K2CuBr3 (Pnma, #62) / r2SCAN+rVV10 and r2SCAN / strongest IR peak position 120 cm⁻¹ / integrated molar absorption coefficient of the strongest IR band 101 km/mol / summed IR intensity ΣI_IR 392 km/mol / highest longitudinal-optic (LO) polar mode frequency 180 cm⁻¹
DyBi2O4Cl (P4/mmm, #123), n-type conduction / hybrid DFT (HSE06) / thermoelectric power at 300 K and a carrier density of 1e+18 cm⁻³ -336 uV/K / thermoelectric power at 300 K and a carrier density of 1e+19 cm⁻³ -153 uV/K / thermoelectric power at 300 K and a carrier density of 1e+20 cm⁻³ -43 uV/K
Si4C3Ge (I-42m, #121), under uniaxial strain of -0.8% in the [001] direction / hybrid DFT (HSE06) / calculated Eg 0.83 eV
Na2MnSn2S6 (C2/m, #12) / r2SCAN shifted to the HSE06 gap / calculated absorption onset energy minus bandgap 0.18 eV / energy at which direct absorption first reaches 10 per micrometre 3.78 eV / linear absorption coefficient (direct transitions, 589 nm) 1.8 per μm / ideal PCE at 0.5 μm absorber thickness (direct transitions only) 19.1 %